First-principles data

r2SCAN meta-GGA predicts that RuAl₂O₆ in #150 has a net magnetisation per formula unit of 0.00 μB.
r2SCAN meta-GGA predicts that Ca(SCN)2 in C2/m has a net magnetisation per formula unit of 0.00 μB.
TASK gives NiS₆F₂ in #12 (remark: not the ground state) a net magnetisation per formula unit of 2.00 μB.
r²SCAN+U predicts that Ni₆Mg₄Ge₂AsO₁₆ in #160 (remark: the magnetic order is undecided) has a net magnetisation per formula unit of 0.78 μB.
vdW-DF3-opt2 predicts that Heusler AlTiCo₂ in #225 has a net magnetisation per formula unit of 0.99 μB.
r2SCAN meta-GGA gives Zn₈Ir₄Sr in #139 a net magnetisation per formula unit of 0.00 μB.
DFT (PBEsol) gives Mn₂Ti₃ZrSc₂P₄ in #8 (remark: another spin order may be lower) a net magnetisation per formula unit of 2.83 μB.
DFT (PBEsol) gives CrWTiC₃ in #156 (remark: another spin order may be lower) a net magnetisation per formula unit of 1.68 μB.
r²SCAN+rVV10 predicts that CsTi4W6In4 in P4/mmm has a net magnetisation per formula unit of 0.00 μB.
r2SCAN meta-GGA predicts that TaInSe₂ in #187 has a net magnetisation per formula unit of 0.00 μB.
HSE06 hybrid DFT predicts that cubic elpasolite YKCs₂F₆ has a net magnetisation per formula unit of 0.00 μB.
DFT (PBEsol) gives SrCu2O2 in I41/amd a net magnetisation per formula unit of 0.00 μB.